Calculated properties

Zr3Nb2Ir3 intermetallic in P63/mcm; DFT-r2SCAN; Zr 4d contribution to N(E_F) in states per eV per Zr atom: 0.76; Nb 4d contribution to N(E_F) in states per eV per Nb atom: 0.98; Ir 5d contribution to N(E_F) in states per eV per Ir atom: 0.31